Calculated properties

compound & space group & theory & result \\
\hline
Rb$_{3}$NaAuICl$_{2}$ & Pm, #6 & DFT (r2SCAN) & volume of the conventional unit cell (Z = 1) 297.2 Å³ \\
V$_{7}$SiO$_{20}$ & P1, #1 & r2SCANh & volume of the conventional unit cell 767.2 Å³; number of formula units Z 2; volume per atom 13.70 Å³ \\
AgC6 & P6/mmm & GFN1-xTB (tight binding) & volume of the conventional unit cell (7 atoms) 93.22 Å³ \\
SnPbGe$_{2}$Si$_{8}$ & P1, #1 & DFT (r2SCAN) & volume of the conventional unit cell 275.1 Å³; number of atoms in the cell 12; volume per atom 22.93 Å³ \\
BaZn$_{3}$Sn & I4mm, #107 & DFT (r2SCAN) & volume of the conventional unit cell 236.8 Å³; number of atoms in the cell 10; volume per atom 23.68 Å³ \\
orthorhombic osmium diboride & Pmmn, #59 & PET-OMat-S (machine-learned potential) & volume of the conventional unit cell 55.75 Å³; number of formula units Z 2 \\
Ba$_{3}$SrO$_{4}$ & Amm2, #38 & hybrid DFT (HSE06) & volume of the conventional unit cell (16 atoms) 415.0 Å³; volume per atom 25.94 Å³ \\
Sr$_{2}$AlO$_{4}$ & I4/mmm, #139 & AM05 & volume of the conventional unit cell (Z = 2) 178.9 Å³ \\